DFT results

When β-AlNi is calculated with MACE-MPA-0 (a learned potential that was trained on PBE), at its own relaxed structure and not DFT's, the unit-cell volume (Z = 1) is 23.98 Å³.

We ran PET-OMAD-S (machine-learned potential) on IrW (space group P4/mmm) and found that its cell volume V is 29.47 Å³ and its number of atoms in the cell is 2.

When tetragonal BiOCl is calculated with BLYP (remark: it relaxed far from the starting structure), the cell volume V is 197.0 Å³, the number of formula units Z is 2 and the volume per atom is 32.83 Å³.

When GaAu2Se3 (space group Cc) is calculated with r²SCAN, the unit cell volume is 598.0 Å³, the number of atoms in the cell is 24 and the volume per atom is 24.92 Å³.

We ran rVV10 on SnZr2AsTe2 (space group P-4m2) and found that its unit cell volume is 146.1 Å³ and its number of atoms in the cell is 6.

We ran r²SCAN on Ni3Sb2S2 (space group I2_13) and found that its cell volume (Z = 4) is 480.5 Å³.

We ran r²SCAN on W3Hf3C5N (space group P31m) and found that its volume of the unit cell is 136.9 Å³ and its number of formula units Z is 1.

When YVO4 (space group I41/amd) is calculated with DFT-LDA, the volume of the unit cell (24 atoms) is 305.7 Å³.

When half-Heusler PtTiGe is calculated with WC, the unit cell volume is 208.5 Å³ and the number of atoms in the cell is 12.

We ran GGA-PBEsol on α-PbO2-type SnO2 (space group Pbcn) and found that its volume of the unit cell is 143.6 Å³ and its number of formula units Z is 4.

When VTiO4 (space group Cm) is calculated with r²SCAN, the volume of the unit cell is 278.6 Å³ and the number of formula units Z is 4.

We ran r2SCAN+U on Al9CrO12(BO3)2 (space group P1) and found that its unit cell volume (30 atoms) is 332.4 Å³.

When MoCa2O5 (space group C2) is calculated with GGA-PBEsol, the unit cell volume is 237.3 Å³ and the number of atoms in the cell is 16.

When Ga2Al2InSb5 (space group Imm2) is calculated with MACE-MPA-0+D3(BJ) (machine-learned potential), the unit cell volume is 596.6 Å³ and the number of atoms in the cell is 20.

When AgPtLa2Mg4 (space group Amm2) is calculated with PET-OMAD-S (machine-learned potential), the cell volume (16 atoms) is 379.4 Å³.

We ran BKS (force field) on SiO2 (space group I41/amd) and found that its cell volume is 2216 Å³ and its number of formula units Z is 36.

When Heusler LiPd2Ge (space group Fm-3m) is calculated with PET-OMat-S (machine-learned potential), the unit cell volume (16 atoms) is 225.3 Å³.

We ran GGA-PBEsol on Al2MnCu (space group P4/mmm) and found that its unit-cell volume (4 atoms) is 50.95 Å³.

We ran r2SCAN+rVV10 on HfTe (space group R-3m) and found that its unit cell volume (hexagonal axes) is 327.2 Å³ and its number of atoms in the cell is 12.

When Fe (space group P6/mmm) is calculated with r²SCAN (remark: doubtful: it relaxed to a cell whose proportions differ from the given one's by over 8%), the unit cell volume is 36.77 Å³ and the number of atoms in the cell is 3.

When TiGeSi2O8 (space group Immm) is calculated with GGA-PBEsol, the volume of the conventional unit cell (Z = 2) is 212.9 Å³.

When Cu2BeSiTeSe3 (space group P1) is calculated with GGA-PBEsol, the volume of the unit cell (Z = 1) is 165.0 Å³ and the volume per atom is 20.62 Å³.

We ran AM05 on GaVF3 (space group Pm-3m) and found that its unit cell volume (Z = 1) is 68.42 Å³.

When ZrTiTe4 (space group P2/m) is calculated with PBE+D3(BJ), the unit cell volume is 160.8 Å³ and the number of formula units Z is 1.

We ran rVV10 on GeSc2Te4 (space group R-3m) and found that its cell volume V (hexagonal axes) is 632.3 Å³, its number of atoms in the cell is 21 and its volume per atom is 30.11 Å³.

When LuZnRbBr6 (space group P312) is calculated with GGA-PBEsol, the unit cell volume is 313.7 Å³ and the number of formula units Z is 1.

We ran r²SCAN on Ac2CoSi3 (space group Fmmm) and found that its cell volume (Z = 8) is 1110 Å³ and its volume per atom is 23.12 Å³.

When SnZrPb2O6 (space group I4/m) is calculated with GGA-PBE, the volume of the conventional unit cell is 281.9 Å³ and the number of atoms in the cell is 20.

When Y2BaO2 (space group I4/mmm) is calculated with GGA-PBEsol, the cell volume V is 279.2 Å³, the number of atoms in the cell is 10 and the volume per atom is 27.92 Å³.

We ran r²SCAN on ZnAuAg (space group P6_3/mmc) and found that its unit cell volume is 98.16 Å³ and its number of formula units Z is 2.

When Mg4Mn5As6O24 (space group C2) is calculated with r2SCAN+U, the cell volume V (78 atoms) is 924.3 Å³.

When ZrN (space group P63/mmc) is calculated with PET-OMat-S (machine-learned potential), the unit-cell volume (Z = 2) is 56.80 Å³.